Computed values

Fe₆AlSi (space group P4/mmm); r2SCAN+SOC; magnetic anisotropy energy: 0.0070 meV per magnetic atom; magnetic hardness parameter: 0.17; spin magnetisation: 1.79 T; vs observed: Fe3Al0.5Si0.5 (alloy): saturation moment per atom 1.38 μB (10 K, spontaneous magnetisation, vibrating sample magnetometer)
chromium diboride (space group P6₃/mmc); r2SCAN+SOC; magnetic anisotropy energy: 0.0007 meV per magnetic atom
V2Ir3Pt3 (space group P-6m2); r2SCAN+SOC; magnetic anisotropy energy: -0.13 meV per magnetic atom; spin magnetisation: 0.07 T